[r2SCAN shifted to the HSE06 gap] monoclinic lithium pyrophosphate in C2/c: n(0) = 1.52, high-frequency dielectric constant = 2.31, real refractive index (589 nm) = 1.53, long-wavelength refractive-index anisotropy = 0.010, 589 nm birefringence = 0.010, constringence = 85
[r2SCAN shifted to the HSE06 gap] rhombohedral BaEu2V2O8 in R-3m: n(0) = 2.35, high-frequency dielectric constant = 5.53, real refractive index (589 nm) = 3.40, long-wavelength refractive-index anisotropy = 0.194, 589 nm birefringence = 0.037, direct absorption onset at α = 1 μm⁻¹ = 1.88 eV
[r2SCAN shifted to the HSE06 gap] orthorhombic NaCuHf2Se5 in Cmcm: n(0) = 2.85, high-frequency dielectric constant = 8.14, real refractive index (589 nm) = 3.29, long-wavelength refractive-index anisotropy = 0.428, 589 nm birefringence = 0.693, direct absorption onset at α = 1 μm⁻¹ = 1.72 eV
[r2SCAN+U shifted to the HSE06 gap] monoclinic ZnMoF6 in C2/m: n(0) = 1.57, high-frequency dielectric constant = 2.48, real refractive index (589 nm) = 1.59, long-wavelength refractive-index anisotropy = 0.048, 589 nm birefringence = 0.055, direct absorption onset at α = 1 μm⁻¹ = 4.96 eV
[r2SCAN shifted to the HSE06 gap] orthorhombic Sr2SnS3F2 in Pnma: n(0) = 2.11, high-frequency dielectric constant = 4.44, real refractive index (589 nm) = 2.19, long-wavelength refractive-index anisotropy = 0.133, 589 nm birefringence = 0.157, constringence = 17
[r2SCAN shifted to the HSE06 gap] orthorhombic YAgSe2 in P212121: n(0) = 2.69, high-frequency dielectric constant = 7.23, real refractive index (589 nm) = 2.97, long-wavelength refractive-index anisotropy = 0.097, 589 nm birefringence = 0.110, direct absorption onset at α = 1 μm⁻¹ = 2.69 eV
[r2SCAN+rVV10 shifted to the HSE06 gap] monoclinic LiSrIBr2 in P21/m: n(0) = 1.75, high-frequency dielectric constant = 3.08, real refractive index (589 nm) = 1.79, long-wavelength refractive-index anisotropy = 0.028, 589 nm birefringence = 0.031, constringence = 30
[r2SCAN shifted to the HSE06 gap + SOC] Rb2KBi2Cl9 in P321: n(0) = 1.90, high-frequency dielectric constant = 3.60, real refractive index (589 nm) = 2.00, long-wavelength refractive-index anisotropy = 0.000, 589 nm birefringence = 0.003, constringence = 10
[r2SCAN+rVV10 shifted to the HSE06 gap] tetragonal RbNaS in P4/nmm: n(0) = 1.86, high-frequency dielectric constant = 3.44, real refractive index (589 nm) = 1.92, long-wavelength refractive-index anisotropy = 0.025, 589 nm birefringence = 0.029, constringence = 17
[r2SCAN shifted to the HSE06 gap] orthorhombic RbMgPdF6 in Imma: n(0) = 1.60, high-frequency dielectric constant = 2.57, real refractive index (589 nm) = 1.67, long-wavelength refractive-index anisotropy = 0.165, 589 nm birefringence = 0.283, constringence = 8.8
[r2SCAN shifted to the HSE06 gap] lisiguangite (BiCuPtS3): n(0) = 3.83, high-frequency dielectric constant = 14.7, real refractive index (589 nm) = 4.40, long-wavelength refractive-index anisotropy = 0.234, 589 nm birefringence = 0.279, direct absorption onset at α = 1 μm⁻¹ = 1.41 eV
[r2SCAN+rVV10 shifted to the HSE06 gap] monoclinic Pb3Te2I2 in C2/m: n(0) = 3.34, high-frequency dielectric constant = 11.1, real refractive index (589 nm) = 4.65, long-wavelength refractive-index anisotropy = 0.490, 589 nm birefringence = 1.946, direct absorption onset at α = 1 μm⁻¹ = 1.80 eV
[r2SCAN shifted to the HSE06 gap] RbNbWO6 in Imma: n(0) = 2.16, high-frequency dielectric constant = 4.65, real refractive index (589 nm) = 2.25, long-wavelength refractive-index anisotropy = 0.049, 589 nm birefringence = 0.054, constringence = 17
[r2SCAN shifted to the HSE06 gap] rhombohedral Cs2NiPu3O12 in R-3m: n(0) = 2.29, high-frequency dielectric constant = 5.22, real refractive index (589 nm) = 2.58, long-wavelength refractive-index anisotropy = 0.065, 589 nm birefringence = 0.365, direct absorption onset at α = 1 μm⁻¹ = 2.19 eV
[r2SCAN+rVV10 shifted to the HSE06 gap] Hf2TiS6 in C2/m: n(0) = 3.02, high-frequency dielectric constant = 9.14, real refractive index (589 nm) = 3.77, long-wavelength refractive-index anisotropy = 0.497, 589 nm birefringence = 0.810, direct absorption onset at α = 1 μm⁻¹ = 1.49 eV
[r2SCAN+U shifted to the HSE06 gap] monoclinic CaVSi2O7 in C2: n(0) = 1.87, high-frequency dielectric constant = 3.50, real refractive index (589 nm) = 1.92, long-wavelength refractive-index anisotropy = 0.118, 589 nm birefringence = 0.143, constringence = 21